DFT results

Cr2O6Os (P42/mnm) | r2SCAN+rVV10 | total magnetic moment per formula unit: 0.00 μB
Cs2Mo2O7 (C2/c) | r2SCAN+U | total magnetic moment per formula unit: 0.00 μB
Mn7Pd (Fm-3m) | LDA | total magnetic moment per formula unit: 0.03 μB
BGe2Mn6 (P-62m) | TM | total magnetic moment per formula unit: 16.99 μB
Cs3K2NaSb2 (P2/m) | PBE | total magnetic moment per formula unit: 0.00 μB
CuFeO4Ta (P4322) | PBE+U (remark: another spin order may be lower) | total magnetic moment per formula unit: 4.00 μB
maricite NaNiPO4 (Pnma) | r2SCAN+U | total magnetic moment per formula unit: 0.00 μB
F3I (Pnma) | r2SCAN+rVV10 | total magnetic moment per formula unit: 0.00 μB
CdMnTe2 (Cm) | r²SCAN | total magnetic moment per formula unit: 0.00 μB
HgLu2S4 (Fd-3m) | r2SCAN+rVV10 | total magnetic moment per formula unit: 0.00 μB
CoFe2NiPd2 (P4mm) | MS1 (remark: another spin order may be lower) | total magnetic moment per formula unit: 9.21 μB
Mn4NbZr (P-3m1) | r²SCAN (remark: another spin order may be lower) | total magnetic moment per formula unit: 9.95 μB
Ba2HfO6Ti (P4mm) | r2SCAN+rVV10 | total magnetic moment per formula unit: 0.00 μB
As4Mo3 (C2/m) | r²SCAN | total magnetic moment per formula unit: 0.00 μB
TbMg2Ru (P4mm) | r²SCAN (remark: 4f moments left out) | total magnetic moment per formula unit: 0.00 μB
Al5Ni2Ta (I4/mmm) | r²SCAN | total magnetic moment per formula unit: 0.00 μB
NiGaGe (F-43m) | r²SCAN | total magnetic moment per formula unit: 0.00 μB
Gd4O4Se3 (Amm2) | PBE | total magnetic moment per formula unit: 0.00 μB
BaZn(PO4)F (P1) | r²SCAN | total magnetic moment per formula unit: 0.00 μB
PPdRa (P-6m2) | r²SCAN | total magnetic moment per formula unit: 0.00 μB
CaLi2S4Si (I-42m) | r²SCAN | total magnetic moment per formula unit: 0.00 μB
CaCl5Cs2Rb (I4/mcm) | r2SCAN+rVV10 | total magnetic moment per formula unit: 0.00 μB
Mn2CoPtNi2 (P4mm) | LDA (remark: another spin order may be lower) | total magnetic moment per formula unit: 7.15 μB
HgO14Pb3Ru4 (R-3m) | r²SCAN | total magnetic moment per formula unit: 0.00 μB